First-principles data

ordered AlP0.75As0.25 [Amm2] by PBEsol -> unit cell volume (16 atoms) 336.5 Å³
HgNd2GeO6 [P4/mmm] by PBEsol -> unit cell volume (Z = 1) 131.5 Å³, volume per atom 13.15 Å³